DFT results

[DFT (PBEsol)] Zr3Cu (Pm-3m): volume of the conventional unit cell = 76.52 Å³, number of atoms in the cell = 4
[r2SCAN+SOC] Os3As2 (P-3m1): unit cell volume (Z = 1) = 77.52 Å³
[hybrid DFT (HSE06)] TiZrBi (I4/mmm): conventional cell volume (Z = 4) = 263.5 Å³
[DFT (r2SCAN)] Nd₇Pt₃ (P6₃mc): volume of the conventional unit cell (Z = 2) = 579.4 Å³
[DFT (r2SCAN)] GdGeSbO6 (P312): conventional cell volume = 111.9 Å³, number of formula units Z = 1, volume per atom = 12.43 Å³
[DFT (PBE)] Er₃Ni₆Ga₂ (Im-3m): volume of the conventional unit cell = 689.5 Å³, number of formula units Z = 4, volume per atom = 15.67 Å³
[MACE-MPA-0 (machine-learned potential)] Mo₂Cr₃Fe (R-3m): unit cell volume (hexagonal axes) = 233.7 Å³, number of atoms in the cell = 18, volume per atom = 12.98 Å³
[rVV10] YbCl₂ (Pbca): unit cell volume (Z = 8) = 598.6 Å³
[BEEF-vdW] WMoPt₂ (Cmmm): conventional cell volume = 125.1 Å³, number of formula units Z = 2
[r2SCAN+rVV10] NaBiO₂ (C2/c): unit cell volume = 241.8 Å³, number of atoms in the cell = 16, volume per atom = 15.11 Å³
[DFT (PBEsol)] Sc₃Bi₂Te (C2/c): conventional cell volume (24 atoms) = 615.1 Å³, volume per atom = 25.63 Å³
[DFT (PBEsol)] KAlSTe (I2₁2₁2₁): cell volume V = 483.7 Å³, number of atoms in the cell = 16
[PET-OMAD-S (machine-learned potential)] MgCdHgS₃ (P3m1): conventional cell volume = 145.0 Å³, number of atoms in the cell = 6
[MS2] half-Heusler LaPdBi: unit cell volume = 322.3 Å³, number of atoms in the cell = 12
[DFT (r2SCAN)] La2NI (P63/mmc): cell volume V = 203.9 Å³, number of atoms in the cell = 8, volume per atom = 25.49 Å³
[AM05+SOC] MgHf₂Ir (Fm-3m): unit cell volume (Z = 4) = 289.5 Å³